Simulation summary

r²SCAN+U run on YTiO₃ (P-1) finished: volume of the unit cell (10 atoms) = 126.3 Å³
rSCAN run on BaNbNO2 (P4mm) finished: conventional cell volume (Z = 1) = 73.60 Å³
SevenNet-l3i5 (machine-learned potential) run on GeTaCSn (P3m1) (remark: doubtful: it relaxed to a cell whose proportions differ from the given one's by over 8%) finished: cell volume V = 151.0 Å³, number of atoms in the cell = 8
r²SCAN+rVV10 run on WSbBi (I4/mmm) finished: volume of the unit cell (12 atoms) = 308.1 Å³, volume per atom = 25.67 Å³
rVV10 run on C₁₆H₂₂Br₆F₂N₂Sn (P-1) finished: conventional cell volume (49 atoms) = 595.3 Å³, volume per atom = 12.15 Å³
r²SCAN+U run on CuTa₁₂Mo₁₁O₄₈ (Fmmm) finished: unit cell volume (288 atoms) = 3433 Å³
PBEsol run on Zr3O (P6322) finished: volume of the unit cell (8 atoms) = 139.2 Å³
r²SCAN+rVV10 run on BaGe(BO₃)₂ (R-3c) finished: unit cell volume (hexagonal axes) = 696.0 Å³, number of atoms in the cell = 60
r²SCAN run on KLuS₂ (P-3m1) finished: conventional cell volume (Z = 1) = 100.1 Å³
PBE run on K₂TaNbO₆ (Fm-3m) finished: volume of the unit cell = 522.5 Å³, number of atoms in the cell = 40
PBEsol run on Hf₃ZrC₂N₂ (P4mm) finished: unit cell volume (8 atoms) = 95.52 Å³
r²SCAN+rVV10 run on ZnIn₂Se₄ (Fd-3m) finished: conventional cell volume (Z = 8) = 1375 Å³
r²SCAN+rVV10 run on SnS₆ (P-1) finished: unit cell volume (28 atoms) = 763.0 Å³
r²SCAN+U run on CaCo₂Sb₂O₈ (Cmce) finished: volume of the conventional unit cell = 678.6 Å³, number of formula units Z = 4, volume per atom = 13.05 Å³
r²SCAN run on GaTaF₆ (Fm-3m) finished: unit cell volume (32 atoms) = 742.7 Å³, volume per atom = 23.21 Å³
r²SCAN run on Ta₂VB₄ (Immm) finished: volume of the unit cell (14 atoms) = 137.4 Å³
r²SCAN run on AgAlSnSe4 (Imma) finished: volume of the unit cell (28 atoms) = 674.4 Å³
HSE06 run on Rb₂CuAgC₄ (P-3m1) finished: conventional cell volume = 260.6 Å³, number of formula units Z = 1, volume per atom = 32.57 Å³
r²SCAN run on LiLuF4 (I4/mcm) finished: volume of the conventional unit cell (Z = 4) = 274.3 Å³
r²SCAN run on GdRu4Sn4Sb2 (I-42m) finished: unit cell volume = 462.7 Å³, number of atoms in the cell = 22
LDA run on MgCo₂P₂ (I4/mmm) finished: unit cell volume = 122.3 Å³, number of formula units Z = 2
MACE-MPA-0 (machine-learned potential) run on NbPt₂ (I4/mmm) finished: conventional cell volume = 100.3 Å³, number of atoms in the cell = 6
PBEsol run on Tb2CdTl3 (P3m1) finished: volume of the conventional unit cell = 151.8 Å³, number of formula units Z = 1
PBEsol run on Sr₂WO₅ (C2/c) finished: cell volume = 462.9 Å³, number of atoms in the cell = 32